Calculated properties

According to r2SCAN meta-GGA, the fluorine-zirconium pair (F_O–Zr_Al) in α-Al2O3 (R-3c) has a minimum computed energy of the pair at 3.22 Å relative to the pair at its shortest separation (total charge +2) of -0.09 eV, a minimum computed energy of the pair at 3.43 Å relative to the pair at its shortest separation (total charge +2) of -0.09 eV, a minimum computed energy of the pair at 3.56 Å relative to the pair at its shortest separation (total charge +2) of -0.13 eV, a minimum computed energy of the pair at 3.86 Å relative to the pair at its shortest separation (total charge +2) of -0.15 eV, a minimum computed energy of the pair at 4.16 Å relative to the pair at its shortest separation (total charge +2) of -0.20 eV and a minimum computed energy of the pair at 4.33 Å relative to the pair at its shortest separation (total charge +2) of -0.17 eV. At the r2SCAN+U shifted to the HSE06 gap level, F6 Lu1 Ti1 (Immm) shows a static index of refraction (electronic only) of 1.43, an ε_inf of 2.05, a real part of the complex refractive index at 589 nm of 1.44, a long-wavelength Δn of 0.003, an optical anisotropy Δn (589 nm) of 0.002 and an Abbe number V_d of 59. At the r2SCAN meta-GGA level, As3 Ga2 In1 (C222) shows a softest optical mode frequency at q = 0 (negative if unstable) of 60.93 1/cm, a lattice thermal conductivity (κ_xx + κ_yy + κ_zz)/3 at 300 K of 18.41 W/(m·K) and a κ_l,avg (300 K, no isotope scattering) of 18.53 W/(m·K). At the r2SCAN meta-GGA level, Nb12 Pd3 Ta1 (Pmmm) shows a perceptual lightness L* of 85, a redness (a*) of 0.00, a color parameter b* of 2 and a C*_ab of 2. According to r2SCAN+rVV10, Ag1 Sn5 Te6 (C2/m) has a D(E_F) with spin-orbit interaction of 0.41 per eV per atom. At the r2SCAN+rVV10, against HSE06's band edges level, interstitial C in α-As2Te3 (C2/m) shows a donor transition level below the conduction band minimum of 0.50 eV and a depth of the deepest CTL from the closest band edge of 0.26 eV. According to r2SCAN meta-GGA, Ag2 Au9 Ca1 (R-3m) has an ε_2^inter(0.5 eV) of 42, an ε_2^inter(0.75 eV) of 22, an ε_2^inter(1 eV) of 28, an ε_2^inter(1.25 eV) of 19, an ε_2^inter(1.5 eV) of 21 and an ε_2^inter(2 eV) of 12. At the r2SCAN+rVV10 level, F6 Hf1 N1 O1 Rb1 (P3m1) shows a magnetic moment of 0.00 Bohr magnetons per atom. At the HSE06 hybrid DFT level, spinel Co3O4 shows an ε_inf of 5.86, a refractive index of 2.42, a Δn of 0.000, a reflectance R (hν < E_g) of 0.172 and an electronic dipole polarizability of 9.75 Å³ per formula unit. At the r2SCAN meta-GGA level, Co1 Sb2 Sm1 (P4/nmm) (remark: metallic, and in good metals electrons carry most of the heat) shows a κ_e at 300 K (Wiedemann–Franz, PBEsol) of 19 W/(m·K), a ratio of bulk modulus to shear modulus of 1.78, a longitudinal wave velocity of 4.04 km s⁻¹, a shear sound velocity of 2.29 km s⁻¹, an average sound velocity of 2.54 km s⁻¹, a T_Debye of 266 K and a κ_L,min of 0.59 W/(m·K). According to r2SCAN meta-GGA, Ba1 Ga2 O7 Sb2 (R32) has a volume per atom of 18.1 Å³/atom. According to HSE06 hybrid DFT, Ba1 F6 Se1 (C2) (using the BaSF6 cell parameters) has a calculated energy band gap of 6.11 eV. According to WC, As1 Bi1 Ti2 (R-3m) has an electronic density of states near the Fermi level (within about 0.2 eV) of 0.683 states/eV per atom and a ⟨v_F⟩ of 2.504 10⁵ m/s. According to r2SCAN meta-GGA, Cu1 Hf1 Pt1 Sc1 (F-43m) has an average atomic basin volume of scandium from Bader analysis of 10.4 Å3, an average atomic basin volume of hafnium from Bader analysis of 14.3 Å3, an average atomic basin volume of platinum from Bader analysis of 27.3 Å3 and an average atomic basin volume of copper from Bader analysis of 17.8 Å3. At the mBEEF level, Au2CuGa (P4/mmm) shows a calculated energy band gap of 0.00 eV. At the HSE06 hybrid DFT level, MgCrF6 (R-3) shows a calculated lowest direct bandgap of 3.29 eV.